With r2SCAN+rVV10, we obtain for cubic CsCuCl$_3$ [#221] a unit cell volume (5 atoms) of 117.0 Å³.
Calculations on rhombohedral RbLiTlBi [#160] with r2SCAN+rVV10 yield a unit cell volume (hexagonal axes) of 414.1 Å³ and a number of formula units Z of 3.
With r2SCAN+rVV10, we obtain for rhombohedral Sb$_8$Te$_3$ [#166] a unit cell volume (hexagonal axes, 33 atoms) of 1046 Å³.
Calculations on monoclinic Ca$_7$Cu$_{16}$MoS$_{16}$ [#12] with r²SCAN yield a unit cell volume of 1356 Å³, a number of formula units Z of 2 and a volume per atom of 16.95 Å³.
With PBEsol, we obtain for tetragonal Ba$_5$In [#123] a unit cell volume of 306.4 Å³ and a number of atoms in the cell of 6.
Calculations on monoclinic Cs$_4$SiCN$_4$ [#12] with r²SCAN yield a unit cell volume of 532.6 Å³, a number of atoms in the cell of 20 and a volume per atom of 26.63 Å³.
With r²SCAN, we obtain for CaIr2Si2 [I4/mmm] a unit cell volume (10 atoms) of 166.7 Å³.
With r²SCAN, we obtain for AgCr3O8 [C2/m] a unit cell volume (24 atoms) of 319.0 Å³.
Calculations on RhMn3Ag2 [Pm] with PET-OMat-S (machine-learned potential) (remark: doubtful) yield a unit cell volume of 94.67 Å³, a number of atoms in the cell of 6 and a volume per atom of 15.78 Å³.
With LDA, we obtain for tetragonal TeSe$_3$ [#123] a unit cell volume of 94.19 Å³ and a number of atoms in the cell of 4.
With LDA, we obtain for 2H-CuGaO$_2$ [#194] a unit cell volume of 86.39 Å³ and a number of atoms in the cell of 8.
With r²SCAN, we obtain for orthorhombic Sr$_4$Ti$_4$O$_{11}$ [#25] a unit cell volume (19 atoms) of 239.8 Å³.